[DFT (PBEsol)] cubic TiFe2Ga (Fm-3m), under biaxial strain of +1.5% in the (001) plane: mean Fermi velocity ⟨vF⟩ = 1.942 10⁵ m/s, degree of spin polarisation around EF = -81.23 %, largest on-site spin moment = 0.600 μB, strain energy per atom = 5.153 meV atom⁻¹, average in-plane stress (σxx + σyy)/2 (tensile > 0) = 4.878 GPa
[MS2] tetragonal W2RuPt (P4/mmm): mean Fermi velocity ⟨vF⟩ = 6.406 10⁵ m/s
[DFT-LDA] AuVTe2 (R-3m), at 15 GPa (remark: doubtful): mean Fermi velocity ⟨vF⟩ = 2.895 10⁵ m/s
[r2SCAN meta-GGA] hexagonal InSn (P6_3/mmc) (remark: doubtful): mean Fermi velocity ⟨vF⟩ = 10.66 10⁵ m/s